Computed values

r²SCAN with HSE06 band edges gives CrGe on Si(111) an n-type Schottky barrier height of 0.203 eV and a p-type Schottky barrier height of 0.915 eV.
HSE06 + spin-orbit coupling predicts that Sn$_2$SeS$_3$ in Pm has an intrinsic Seebeck coefficient at 900 K of -456 μV/K.
DFT-r2SCAN gives NbMnIr$_2$ in P4/mmm an electronic DOS at the Fermi energy of 0.69 per eV per atom.
HSE06+D3 gives C$_6$H$_8$N$_{10}$O$_{10}$ in P$\bar{1}$ a calculated bandgap of 3.55 eV.
DFT-HSE06 predicts that K$_2$NaAlAs$_2$ in Ibam has a high-frequency dielectric constant of 5.68, an optical index n of 2.38, a linear birefringence of 0.297, a below-bandgap Fresnel reflectance of 0.167 and an electronic contribution to the polarizability of 23.2 Å³ per formula unit.
DFT-HSE06 gives C$_{12}$H$_{10}$O$_2$S$_2$ in P2$_1$/c a calculated bandgap of 2.67 eV.
DFT-r2SCAN gives BiGaGe$_6$O$_{16}$ in P$\bar{1}$ a calculated bandgap of 1.24 eV.
DFT-r2SCAN predicts that potassium scandium double tungstate in C2/c has a CBM effective mass of 2.60 m_0.